Simulation summary

HSE06 hybrid DFT run on In4P3Sb (space group Amm2, No. 38), -0.75% biaxial strain in the (100) plane finished: calculated E_g (direct) = 0.229 eV
HSE06 hybrid DFT run on Cs2NaInI4 (space group P2/m, No. 10), +1% biaxial strain in the (001) plane finished: calculated E_g (direct) = 3.617 eV